With PBEsol+DMFT, we obtain for Co₃O₈P in R-3m, rhombohedral (at 20 GPa) a Sommerfeld parameter γ of 100.32 mJ/(mol K²).
With PBEsol+DMFT, we obtain for Fe₄PdV in F-43m, cubic (on the lattice of NbFe4Pd) a Sommerfeld parameter γ of 193.14 mJ/(mol K²).
Calculations on CoGdPbSi₂ in Ama2, orthorhombic with PBEsol+DMFT yield a Sommerfeld parameter γ of 4.735 mJ/(mol K²).
Calculations on Co₅W in Cmmm, orthorhombic (-1.2% biaxial strain in the (001) plane) with PBEsol+DMFT yield a Sommerfeld parameter γ of 33.102 mJ/(mol K²).
With PBEsol+DMFT, we obtain for Al₄Co₃ in R-3m, rhombohedral (remark: doubtful: the k-mesh, or the interpolation on it, may be too coarse) a Sommerfeld parameter γ of 18.683 mJ/(mol K²).
With PBEsol+DMFT, we obtain for palladium diselenide (PdSe2) in Pnnm, orthorhombic a Sommerfeld parameter γ of 4.542 mJ/(mol K²).
Calculations on Co₃Cr in Pm-3m, cubic with PBEsol+DMFT yield a Sommerfeld parameter γ of 33.732 mJ/(mol K²).
With PBEsol+DMFT, we obtain for Cd₃FeIr₂ in P4/mmm, tetragonal (on the lattice of FeIr2Al3) a Sommerfeld parameter γ of 66.18 mJ/(mol K²).
With PBEsol+DMFT, we obtain for niobium monosulfide (NbS) in P-6m2, hexagonal (+1.5% uniaxial strain along [1-100], other dimensions held) a Sommerfeld parameter γ of 3.824 mJ/(mol K²).
Calculations on CoNi₂Se₄ (010) in C2/m, monoclinic (3.6 Å film) with PBEsol+DMFT yield a Sommerfeld parameter γ of 19.068 mJ/(mol K²).
Calculations on Al₇Co₃Ni₂Pt₂ in P2/m, monoclinic (+3% shear strain between [010] and [100]) with PBEsol+DMFT yield a Sommerfeld parameter γ of 31.37 mJ/(mol K²).
Calculations on Pt3Pd in Pm-3m with PBEsol+DMFT yield a Sommerfeld parameter γ of 17.652 mJ/(mol K²).
Calculations on GaNiPtRh in F-43m, cubic (+1.5% biaxial strain in the (110) plane) with PBEsol+DMFT yield a Sommerfeld parameter γ of 30.936 mJ/(mol K²).
With PBEsol+DMFT, we obtain for CoNi₃ (11-20) in R-3m, rhombohedral (4.9 Å film) a Sommerfeld parameter γ of 149.04 mJ/(mol K²).
Calculations on Co₅FePd in R3m, rhombohedral (-0.8% uniaxial strain along [11-20]) with PBEsol+DMFT yield a Sommerfeld parameter γ of 101.50 mJ/(mol K²).
Calculations on FeIr₆Ru in Cmmm, orthorhombic with PBEsol+DMFT (remark: not the ground state) yield a Sommerfeld parameter γ of 29.776 mJ/(mol K²).